Computed values

crystal; space group; functional; result
C2 F2 Gd4 Se1; R-3m, no. 166; DFT-r2SCAN; "cell volume V (hexagonal axes, Z = 3) 482.8 Å³; volume per atom 17.88 Å³"
Ga2 S2 Te1; I4_1md, no. 109; mBEEF; "cell volume V (Z = 4) 540.2 Å³; volume per atom 27.01 Å³"
Ba3 In1 N1; Pm-3m, no. 221; TM; "cell volume V (Z = 1) 169.1 Å³; volume per atom 33.81 Å³"
Na3TaSe3S; Cm; PET-OMAD-S (machine-learned potential); "cell volume V (Z = 2) 491.1 Å³; volume per atom 30.70 Å³"
Bi5 O12 Y3; Fmm2, no. 42; DFT-r2SCAN; "cell volume V 2667 Å³; number of formula units Z 8"
Ge1 Nb1 Sc1 Si1 Te8; Cm, no. 8; DFT-PBEsol; "cell volume V 656.3 Å³; number of formula units Z 2"
Co4 Ge2 Hf1; P4_2/mnm, no. 136; DFT-r2SCAN; cell volume V (14 atoms) 185.6 Å³
RuIr3Ga4; Im-3m; DFT (LDA); cell volume V (16 atoms) 213.7 Å³
Co1 Mn1 Ni3; Cm, no. 8; MEAM (force field); "cell volume V 112.3 Å³; number of formula units Z 2"
ZrAuZn4; P6/mmm; DFT (LDA); "cell volume V 90.49 Å³; number of formula units Z 1"
Ga1 Pu3 S6; Cmc2_1, no. 36; DFT-r2SCAN; cell volume V (40 atoms) 971.2 Å³
Ba1 O6 Pb1 Zr2; Fm-3m, no. 225; DFT-HSE06; "cell volume V 580.4 Å³; number of formula units Z 4"
yttrium sesquioxide; R-3c, no. 167; DFT-r2SCAN; "cell volume V (hexagonal axes) 436.8 Å³; number of formula units Z 6"
La2Cu4GeP3; P-4m2; DFT-PBEsol; "cell volume V 164.4 Å³; number of formula units Z 1"
ordered In0.5Ga0.5N; P4/mmm, no. 123; PET-OMat-S (machine-learned potential); cell volume V (4 atoms) 46.44 Å³
C8 Hf4 Mg1 Nb6 Sn4; P2/m, no. 10; DFT-r2SCAN; "cell volume V 355.6 Å³; number of atoms in the cell 23"
Mo4 Nb1 V1; P2_1/m, no. 11; DFT-PBEsol; cell volume V (12 atoms) 182.9 Å³
VRh; P4/mmm; OFR2; "cell volume V (2 atoms) 26.53 Å³; volume per atom 13.27 Å³"
Co1 Cu1 Ru2; P-6m2, no. 187; PET-OMat-S (machine-learned potential); "cell volume V 50.84 Å³; number of formula units Z 1; volume per atom 12.71 Å³"
Cu2 Nb1 Ta2 W1; Cmmm, no. 65; MACE-MPA-0 (machine-learned potential); "cell volume V 189.1 Å³; number of atoms in the cell 12"
Al1 Ir7; Fm-3m, no. 225; PET-MAD-S 1.6 (machine-learned potential); cell volume V (Z = 4) 451.3 Å³
Al4 Si1; I4/m, no. 87; BLYP; "cell volume V 171.4 Å³; number of atoms in the cell 10"
Al; Fm-3m; DFT-r2SCAN; "cell volume V 63.71 Å³; number of atoms in the cell 4"
Al1 As3 In4 Sb2; C2, no. 5; PET-MAD-S 1.6 (machine-learned potential); "cell volume V 593.8 Å³; number of formula units Z 2; volume per atom 29.69 Å³"